DFT results

With r2SCAN meta-GGA, we obtain for the 119Sn Mössbauer parameters of MgPtSn in Pnma, #62 an isomeric shift of Sn referred to CaSnO3 or SnO2 of 1.65 mm/s, a Mössbauer quadrupole splitting of tin of 1.08 mm/s, a principal EFG component V_zz at the Sn site of -12.4 ×10²¹ V/m² and a η of the EFG at Sn of 0.55.
With r2SCAN meta-GGA, we obtain for the 119Sn Mössbauer parameters of La3RhGa3Sn2 in P-62m, #189 an isomeric shift of Sn referred to CaSnO3 or SnO2 of 2.03 mm/s, a Mössbauer quadrupole splitting of tin of 1.80 mm/s, a principal EFG component V_zz at the Sn site of -21.7 ×10²¹ V/m² and a η of the EFG at Sn of 0.00.
Calculations on the 119Sn Mössbauer parameters of Ti3Co2Sn3 in P-62m, #189 with r2SCAN meta-GGA yield an isomeric shift of Sn referred to CaSnO3 or SnO2 of 1.70 mm/s, a Mössbauer quadrupole splitting of tin of 1.04 mm/s, a principal EFG component V_zz at the Sn site of -11.9 ×10²¹ V/m² and a η of the EFG at Sn of 0.56.
With r2SCAN meta-GGA, we obtain for the 119Sn Mössbauer parameters of Sr3Ru4Sn4 in I-43m, #217 an isomeric shift of Sn referred to CaSnO3 or SnO2 of 1.80 mm/s, a Mössbauer quadrupole splitting of tin of 1.36 mm/s, a principal EFG component V_zz at the Sn site of -16.5 ×10²¹ V/m² and a η of the EFG at Sn of 0.00.